{"formula": "La5Zn intermetallic", "sg": "P4/mmm", "xc": "r2SCAN", "second-order elastic constant C11 [GPa]": 57.5, "second-order elastic constant C12 [GPa]": 8.1, "second-order elastic constant C13 [GPa]": 22.0, "second-order elastic constant C33 [GPa]": 41.9, "second-order elastic constant C44 [GPa]": 29.0, "second-order elastic constant C66 [GPa]": 7.2}
{"formula": "Cd4Al6MoO16", "sg": "I-43m", "case": "electrons", "xc": "HSE06 + SOC", "S (300 K, doping 1e+18 cm⁻³) [uV/K]": -408, "S (300 K, doping 1e+19 cm⁻³) [uV/K]": -217, "S (300 K, doping 1e+20 cm⁻³) [uV/K]": -70}
{"formula": "Cu2Au6Al intermetallic", "sg": "Fmmm", "xc": "r2SCAN", "mean imaginary dielectric constant ε₂ due to interband transitions at wavelengths of 800 to 2500 nm": 29}
{"formula": "Cu2Cd2Zn5GeS10", "sg": "C2", "xc": "r²SCAN+rVV10", "ΔEf [eV/atom]": -0.8}
{"formula": "Li4MgTeO6", "sg": "C2", "xc": "r2SCAN", "principal EFG component Vzz at the Mg site [×10²¹ V/m²]": 0.60, "EFG asymmetry (Mg)": 0.41, "magnitude of the Mg quadrupole coupling constant [MHz]": 2.90, "highest Mg NQR frequency [MHz]": 0.843, "principal EFG component Vzz at the Te site [×10²¹ V/m²]": -2.04, "EFG asymmetry (Te)": 0.21}
{"formula": "CoAu3(NH3)6(CN)6·2H2O", "sg": "P-1", "xc": "r²SCAN+rVV10", "electron effective mass m* [m₀]": 3.20}
{"formula": "bismuth tin oxide Bi2SnO6", "sg": "P312", "xc": "HSE06", "calculated lowest direct bandgap [eV]": 2.34}
{"formula": "Mg2Pd8Bi intermetallic", "sg": "Immm", "xc": "r2SCAN", "density of states at the Fermi level with spin-orbit coupling [per eV per atom]": 0.34}
{"formula": "Ga5Al7 intermetallic", "sg": "C2/m", "xc": "r2SCAN", "real part of the relative permittivity at 633 nm": -64, "imaginary relative permittivity (2nk) at 633 nm": 15}
{"formula": "Cd4S3Se", "sg": "P3m1", "xc": "r2SCAN", "calculated largest gap near EF [eV]": 1.256, "calculated energy of the lowest unoccupied state relative to the highest occupied state [eV]": 1.256}
{"formula": "Rb2Sn2SeS2", "sg": "C2/m", "xc": "r²SCAN+rVV10", "energy above the convex hull [meV per atom]": 52, "cohesive energy [eV/atom]": 3.40, "ρ [g cm⁻³]": 4.26, "energy of formation including the spin-orbit interaction [eV/atom]": -0.898}
{"formula": "Ba4RhCu intermetallic", "sg": "P2/m", "xc": "r²SCAN+rVV10", "second-order elastic constant C44 [GPa]": 6.9, "second-order elastic constant C55 [GPa]": 4.2, "second-order elastic constant C66 [GPa]": 6.1, "second-order elastic constant C15 [GPa]": -1.3, "second-order elastic constant C25 [GPa]": -2.2, "second-order elastic constant C35 [GPa]": -1.8}
{"formula": "ordered AgGaTe0.5Se1.5", "sg": "C2", "case": "point defect N(Se), 2b position, fractional coordinates 0, 0.26, 0.5", "xc": "HSE06", "(0/-) charge transition level above the VBM [eV]": 0.04, "(0/-) charge transition level below the CBM [eV]": 1.33}
{"formula": "sodium silver indium selenide NaAgIn2Se4", "sg": "R-3m", "case": "(01-18) surface", "xc": "r²SCAN+rVV10", "surface formation energy [J m-2]": 0.4}
{"formula": "KErSe2", "sg": "R-3m", "xc": "r2SCAN", "electronic contribution to the dielectric constant from r2SCAN": 5.02}
{"formula": "hafnium(IV) oxide", "sg": "P42/nmc", "case": "-1.2% (001) biaxial strain", "xc": "r2SCAN", "softest optical mode frequency at q = 0 (negative if unstable) [cm^-1]": 94.05, "direction-averaged lattice contribution to the thermal conductivity at 300 K [W m-1 K-1]": 5.821, "κ_lat ⊥ c at 300 K [W m-1 K-1]": 6.366, "lattice thermal conductivity parallel to c (300 K) [W m-1 K-1]": 4.731, "lattice thermal conductivity (κxx + κyy + κzz)/3 at 300 K with one isotope per element [W m-1 K-1]": 5.827, "experiment": "unstrained HfO2 (monoclinic, P21/c): thermal conductivity = 1.14 W/(m K); unstrained HfO2 (phase not stated): thermal conductivity = 1.67 W/(m K) (311 K), thermal conductivity = 1.7 W/(m K) (298 K, typical insulator ceramic, specific gravity 9.0)"}